{"compound": "Cu3Pd3Ba4", "space_group": "R3m", "system": "spin-orbit: if heavy", "method": "DFT (r2SCAN)", "resistivity at 300 K of a square wire 8 nm wide in r2SCAN, with any correction for spin-orbit coupling [μΩ cm]": 28.7}
{"compound": "Ru2SrO4 (0 0 1) surface", "space_group": "P21/m", "method": "DFT (r2SCAN)", "surface energy [J/m²]": 0.9}
{"compound": "Ga5Mn13Cu6Te24", "space_group": "C222", "method": "r²SCAN+rVV10", "magnetic moment [μB per atom]": 0.1}
{"compound": "Zn2Sc6CN", "space_group": "Fm-3m", "method": "DFT (r2SCAN)", "formation energy [eV per atom]": -0.8}